DFT results

[DFT (PBE)] H2SiB2O4 in I-42d: conventional cell volume = 1030 Å³, number of atoms in the cell = 36